First-principles data

Calculations on Zn2SSe (space group Cm) with MACE-MPA-0 (machine-learned potential) yield a unit cell volume (16 atoms) of 352.2 Å³.
Calculations on tetragonal FePtGa₂ (space group P4/mmm) with DFT (PBEsol) yield a unit cell volume of 52.55 Å³ and a number of formula units Z of 1.
Calculations on tetragonal Mg₅Se₄Te (space group I-4m2) with DFT (PBEsol) yield a unit cell volume of 549.6 Å³, a number of formula units Z of 2 and a volume per atom of 27.48 Å³.
With revPBE+D3, we obtain for sphalerite (zinc(II) sulfide) a unit cell volume (Z = 4) of 153.3 Å³.
With r2SCAN+rVV10, we obtain for sulvanite-type copper vanadium telluride a unit cell volume of 200.4 Å³ and a number of atoms in the cell of 8.
With r2SCAN meta-GGA, we obtain for tetragonal NiIr₂ZnGaGe₂ (space group P4/nmm) a unit cell volume of 201.5 Å³ and a number of formula units Z of 2.
Calculations on Y3Zn (space group P4/mmm) with MS2 yield a unit cell volume of 110.9 Å³ and a number of atoms in the cell of 4.
With DFT (PBEsol), we obtain for trigonal ScCu₂GaO₄ (space group P312) a unit cell volume (Z = 3) of 283.0 Å³.
With DFT (PBEsol), we obtain for orthorhombic Fe₂Co (space group Fmmm) a unit cell volume (12 atoms) of 131.4 Å³.
Calculations on orthorhombic LiAg₃O₂ (space group Ibam) with r2SCAN meta-GGA yield a unit cell volume (Z = 4) of 335.5 Å³.
Calculations on orthorhombic Cd₂Zn₂STe₃ (space group Amm2) with r2SCAN meta-GGA yield a unit cell volume of 468.3 Å³ and a number of formula units Z of 2.
Calculations on hexagonal ordered Hg₀.₅Mg₀.₅Te (space group P6₃mc) with DFT (PBEsol) yield a unit cell volume (8 atoms) of 271.9 Å³ and a volume per atom of 33.99 Å³.
Calculations on trigonal CsRbZn₂P₂ (space group P-3m1) with PET-OMat-S (machine-learned potential) yield a unit cell volume of 168.6 Å³, a number of formula units Z of 1 and a volume per atom of 28.10 Å³.
With r2SCAN meta-GGA, we obtain for KBaVO4 (space group Pnma) a unit cell volume of 475.4 Å³ and a number of atoms in the cell of 28.
With HSE06 hybrid DFT, we obtain for orthorhombic ordered Ti₄Al₂.₅Ga₀.₅ (space group Immm) a unit cell volume of 446.9 Å³ and a number of atoms in the cell of 28.
Calculations on L21 MnCo₂Si with r2SCAN meta-GGA yield a unit cell volume (16 atoms) of 174.1 Å³ and a volume per atom of 10.88 Å³.
With DFT (PBEsol), we obtain for orthorhombic CdBiS₂Cl (space group Pnma) a unit cell volume (Z = 4) of 462.7 Å³ and a volume per atom of 23.14 Å³.
Calculations on tetragonal ScMnAsO (space group P4/nmm) with DFT (PBEsol) yield a unit cell volume (Z = 2) of 109.4 Å³.
Calculations on orthorhombic BaLaY₄O₈ (space group Pmn2₁) with r2SCAN meta-GGA yield a unit cell volume of 422.5 Å³ and a number of atoms in the cell of 28.
With r2SCAN meta-GGA, we obtain for monoclinic Pb₄ZnSeTe₄ (space group Cm) a unit cell volume (20 atoms) of 680.8 Å³.
Calculations on Y6Ge3Se2S (space group C2/m) with SOGGA yield a unit cell volume of 557.9 Å³ and a number of formula units Z of 2.
Calculations on vacancy-ordered double perovskite cesium hexabromostannate(IV) with r2SCAN meta-GGA yield a unit cell volume of 1325 Å³, a number of formula units Z of 4 and a volume per atom of 36.81 Å³.
Calculations on orthorhombic SnTe (tin monotelluride) (space group Cmcm) with optB88-vdW yield a unit cell volume of 319.9 Å³, a number of atoms in the cell of 8 and a volume per atom of 39.99 Å³.
With HSE06+D3, we obtain for rhombohedral Y₂CI₂ (space group R-3m) a unit cell volume (hexagonal axes, Z = 3) of 407.6 Å³ and a volume per atom of 27.18 Å³.